First-principles data

| Crystal | Space group | Functional | Result |
|---|---|---|---|
| UPd5Al2 | I4/mmm, No. 139 | r²SCAN | states at Fermi level with spin-orbit coupling 0.61 per eV per atom |
| HfMnRuAl | F-43m, No. 216 | r²SCAN | states at Fermi level with spin-orbit coupling 0.56 per eV per atom; cohesive energy with spin-orbit coupling 5.27 eV/atom |
| Ta5Co4P4 | I4/m, No. 87 | r²SCAN | states at Fermi level with spin-orbit coupling 0.53 per eV per atom; cohesive energy with spin-orbit coupling 6.10 eV/atom |
| Sn5GeTe7 | C2/m, No. 12 | r2SCAN+rVV10 | states at Fermi level with spin-orbit coupling 0.44 per eV per atom |
| Ca2Ir3Sn5 | Cmc21, No. 36 | r²SCAN | states at Fermi level with spin-orbit coupling 0.52 per eV per atom |
| BaAu2Zn2 | P4/nmm, No. 129 | r²SCAN | states at Fermi level with spin-orbit coupling 0.39 per eV per atom |
| Ti3IrO | Cmcm | r²SCAN | states at Fermi level with spin-orbit coupling 0.67 per eV per atom; cohesive energy with spin-orbit coupling 6.23 eV/atom |
| MgAg3Au2 | R32, No. 155 | r²SCAN | states at Fermi level with spin-orbit coupling 0.28 per eV per atom |
| Pa2PuS3 | C2/m, No. 12 | r²SCAN | states at Fermi level with spin-orbit coupling 1.31 per eV per atom |
| La3Pt2Al9 | Immm | r²SCAN | states at Fermi level with spin-orbit coupling 0.40 per eV per atom; cohesive energy with spin-orbit coupling 4.60 eV/atom |
| ScNiRuSn | F-43m | r²SCAN | states at Fermi level with spin-orbit coupling 0.39 per eV per atom |
| Sc2Ir | Pnma, No. 62 | r²SCAN | states at Fermi level with spin-orbit coupling 1.02 per eV per atom; cohesive energy with spin-orbit coupling 5.63 eV/atom |
| Rh5IrAl6 | Cmmm, No. 65 | r²SCAN | states at Fermi level with spin-orbit coupling 0.27 per eV per atom; cohesive energy with spin-orbit coupling 5.66 eV/atom |
| Hf6PdIn2 | P-62m, No. 189 | r²SCAN | states at Fermi level with spin-orbit coupling 0.71 per eV per atom |
| Sr12Au5N2 | C2/m, No. 12 | r²SCAN | states at Fermi level with spin-orbit coupling 0.40 per eV per atom |
| LaPtAu | Imm2, No. 44 | r²SCAN | states at Fermi level with spin-orbit coupling 0.51 per eV per atom |
| VPt | P4/mmm | r²SCAN | states at Fermi level with spin-orbit coupling 0.64 per eV per atom; cohesive energy with spin-orbit coupling 5.52 eV/atom |
| MgMn2Pt3 | P4/mmm, No. 123 | r²SCAN | states at Fermi level with spin-orbit coupling 0.23 per eV per atom; cohesive energy with spin-orbit coupling 4.70 eV/atom |
| Ni2Pt6Ga | P42/mnm | r²SCAN | states at Fermi level with spin-orbit coupling 0.69 per eV per atom |
| SnTeSe4 | P2/m | r2SCAN+rVV10 | states at Fermi level with spin-orbit coupling 0.04 per eV per atom |
| Y2Ag3Sn | Fmmm, No. 69 | r²SCAN | states at Fermi level with spin-orbit coupling 0.57 per eV per atom |
| Ca2Au7 | Cmcm, No. 63 | r²SCAN | states at Fermi level with spin-orbit coupling 0.31 per eV per atom |
| CrRh12Pt3 | P4/mmm, No. 123 | r²SCAN | states at Fermi level with spin-orbit coupling 1.18 per eV per atom; cohesive energy with spin-orbit coupling 5.19 eV/atom |
| Ni5PtTe12 | C2/m, No. 12 | r2SCAN+rVV10 | states at Fermi level with spin-orbit coupling 0.46 per eV per atom |
| Ti4BTe2 | I4/m, No. 87 | r²SCAN | states at Fermi level with spin-orbit coupling 0.31 per eV per atom |
| YZrSb | P4/nmm, No. 129 | r2SCAN+rVV10 | states at Fermi level with spin-orbit coupling 0.70 per eV per atom |
| TaNb5W6 | Immm, No. 71 | r²SCAN | states at Fermi level with spin-orbit coupling 0.65 per eV per atom; cohesive energy with spin-orbit coupling 7.11 eV/atom |
| La2ScPt4Zn3 | P-4m2, No. 115 | r²SCAN | states at Fermi level with spin-orbit coupling 0.49 per eV per atom; cohesive energy with spin-orbit coupling 4.60 eV/atom |
| β-Sn | - | r²SCAN | states at Fermi level with spin-orbit coupling 0.44 per eV per atom |
| La4Sb2TeS | Imma | r2SCAN+rVV10 | states at Fermi level with spin-orbit coupling 0.40 per eV per atom |
| ZrTaCr4 | F-43m, No. 216 | r²SCAN | states at Fermi level with spin-orbit coupling 0.54 per eV per atom; cohesive energy with spin-orbit coupling 4.39 eV/atom |
| Hf4PtZn3 | Pmm2 | r²SCAN | states at Fermi level with spin-orbit coupling 0.67 per eV per atom; cohesive energy with spin-orbit coupling 4.65 eV/atom |